First-principles data

## amorphous Hf0.81Al0.19O1.91
r2SCAN+rVV10 results
remark: a learned potential made the glass
optical relative permittivity ε_opt: 4.19
zero-frequency dielectric constant: 18.3

## amorphous Hf0.5Nb0.37Ta0.13O2.25
r2SCAN+rVV10 results
remark: a learned potential made the glass
optical relative permittivity ε_opt: 4.25
zero-frequency dielectric constant: 17.8

## amorphous Ca0.4Al0.38Si0.22O1.41
r2SCAN+rVV10 results
remark: a learned potential made the glass
optical relative permittivity ε_opt: 2.74
zero-frequency dielectric constant: 9.66

## amorphous Al80Mg20 oxynitride with 9% N
r2SCAN+rVV10 results
remark: a learned potential made the glass
optical relative permittivity ε_opt: 2.90
zero-frequency dielectric constant: 8.90

## amorphous Si oxynitride with 48% N
r2SCAN+rVV10 results
remark: a learned potential made the glass
optical relative permittivity ε_opt: 3.14
zero-frequency dielectric constant: 6.44